Calculated properties

compound; symmetry; theory; result
Al3CaGe; No. 107; r2SCAN meta-GGA; "CIELAB lightness L* 80; a* value -3; colour coordinate b* 1; C*ab 3"
Sc2S3-type ytterbium sesquiselenide; -; r2SCAN+rVV10; "CIELAB lightness L* 41; colour coordinate b* -17; C*ab 18"
Pd2NiSc5; No. 55; r2SCAN meta-GGA; "CIELAB lightness L* 74; a* value 4; colour coordinate b* 5; C*ab 7"
Pd8As; I4/mmm; r2SCAN meta-GGA; "CIELAB lightness L* 87; a* value 0.00; colour coordinate b* 5; C*ab 5"
LaAcNi2Sb2; P-3m1; r2SCAN meta-GGA; "CIELAB lightness L* 70; a* value 2; colour coordinate b* 8; C*ab 9"
SnAg2La3; No. 65; r2SCAN meta-GGA; "CIELAB lightness L* 77; a* value 2; colour coordinate b* 5; C*ab 5"
In8AgCa2; No. 123; r2SCAN meta-GGA; "CIELAB lightness L* 91; a* value 0.00; colour coordinate b* 1; C*ab 1"
Sn2Rh2Ca; No. 129; r2SCAN meta-GGA; "CIELAB lightness L* 79; a* value 0.00; colour coordinate b* 9; C*ab 9"